Calculated properties

Crystal, Space group, System, Method, Remark, Surface energy [J/m2]
tetragonal Cd3ZnSe4(110) surface, "I-42m, tetragonal", -, r²SCAN, -, 0.38
triclinic Na4P4O12·4H2O(100) surface, -, -, r2SCAN+rVV10, -, 0.36
BaIn2P2, P63/mmc, "(0001) surface, ending in In over P", r2SCAN+rVV10, -, 1.09
orthorhombic HfCuSi(101) surface, "Pnma, orthorhombic", -, r²SCAN, -, 2.10
tetragonal K4AgCl5(100) surface, "I4, tetragonal", 9.5-Å-thick slab, HSE, -, 0.15
tetragonal Gd2BiO2(001) surface, "I4/mmm, tetragonal", "terminated by a half-occupied layer of Bi, with Gd beneath", r²SCAN, -, 1.03
monoclinic ThRuSi2(010) surface, "P21/m, monoclinic", -, r²SCAN, -, 1.66
tetragonal CaB2C2(001) surface, "I4/mcm, tetragonal", -, r2SCAN+rVV10, may be polar, 2.05
monoclinic Sn2Nb2O7(11-1) surface, "C2/m, monoclinic", "terminated by 2 O, with SnNb beneath", r²SCAN, -, 0.31
tetragonal GdMgSn(114) surface, "I4/mmm, tetragonal", -, r²SCAN, -, 1.01
orthorhombic BaCoOS(010) surface, "Cmcm, orthorhombic", "S-terminated, with Ba beneath", r²SCAN, -, 0.57
tetradymite-type Sb2Te2Se(01-111) surface, -, "Te-terminated, with Sb beneath", r2SCAN+rVV10, -, 0.31
rhombohedral CsPrSe2(10-11) surface, "R-3m, rhombohedral", -, r2SCAN+rVV10, -, 0.56
tetragonal Ce2SbTe(001) surface, "P4/mmm, tetragonal", -, r2SCAN+rVV10, -, 0.73
tetragonal CoGa3(101) surface, "P42/mnm, tetragonal", treated as non-magnetic, r²SCAN, -, 1.20
tetragonal LaPt2ZnSi(100) surface, "P4/nmm, tetragonal", 8.4-Å-thick slab, GGA-PBEsol, -, 1.24
TaRu5, P-62m, (0001) surface, r²SCAN, -, 2.51
orthorhombic Ti2GaSi3(015) surface, "Amm2, orthorhombic", -, r²SCAN, -, 1.83
tetragonal CaY2O2(100) surface, "I4/mmm, tetragonal", 7.8-Å-thick slab, r²SCAN, -, 0.82
orthorhombic MgHg2Te3(100) surface, "Imm2, orthorhombic", 9.2-Å-thick slab, LAK, doubtful: it includes the strain energy of another functional's geometry, 0.22
tetragonal Zn3MnS4(113) surface, "P-4m2, tetragonal", -, r²SCAN, -, 0.67
berlinite (AlPO4), P3121, (01-12) surface, r²SCAN, -, 0.97
TaGeSb, P4/nmm, "(100) surface, 7.4 Å film", DFT-LDA, doubtful: it includes the strain energy of another functional's geometry, 1.80
cubic WCr2(210) surface, "Fd-3m, cubic", treated as non-magnetic, r²SCAN, -, 3.54
tetragonal LiCuIn2Se4(102) surface, "I-4, tetragonal", -, r²SCAN, -, 0.48
AlHfNbO6, P42nm, "(100) surface, 9.3 Å film", HSE, -, 1.15
CuNbO3F, P-1, (100) surface, r2SCAN+U, -, 0.66
triclinic NaPSe3(100) surface, "P-1, triclinic", 11.8-Å-thick slab, r²SCAN, -, 0.13
monoclinic KAlS2(001) surface, "C2/c, monoclinic", 10.1-Å-thick slab, GGA-PBEsol, -, 0.57
cubic Ga7AlAs8(100) surface, "F-43m, cubic", "terminated by a half-occupied layer of Ga, with 4 As beneath", r²SCAN, -, 0.97
monoclinic Pd4CuSn(010) surface, "C2/m, monoclinic", 4.3-Å-thick slab, GGA-PBEsol, -, 1.76
monoclinic Pt4NiCu5(100) surface, "C2/m, monoclinic", 13.0-Å-thick slab, GGA-PBEsol, -, 2.12